* SrPtCuIn5 (space group Imm2, #44): r2SCAN unscreened plasma energy of free electrons 4.62 eV, least unscreened plasma energy over polarisations 4.32 eV, lowest plasmon 11.76 eV, plasmonic quality −ε1/ε2 at 633 nm 0.54, sunlight absorbed by an opaque piece 33 %, daylight through a 10 nm film 20 %
* La3Cu4Sn4 (space group Immm, #71): r2SCAN unscreened plasma energy of free electrons 2.78 eV, least unscreened plasma energy over polarisations 2.40 eV, lowest plasmon 13.09 eV, sunlight absorbed by an opaque piece 50 %, daylight through a 10 nm film 22 %, width of hyperbolic range 0.00 eV
* IrGa3 (space group Imm2, #44): r2SCAN unscreened plasma energy of free electrons 2.27 eV, least unscreened plasma energy over polarisations 1.63 eV, lowest plasmon 15.11 eV, sunlight absorbed by an opaque piece 48 %, daylight through a 10 nm film 18 %, width of hyperbolic range 0.00 eV
* Ca2Pd2Al3 (space group C2/m, #12): r2SCAN unscreened plasma energy of free electrons 4.39 eV, least unscreened plasma energy over polarisations 3.41 eV, lowest plasmon 12.91 eV, plasmonic quality −ε1/ε2 at 633 nm 0.52, sunlight absorbed by an opaque piece 39 %, daylight through a 10 nm film 37 %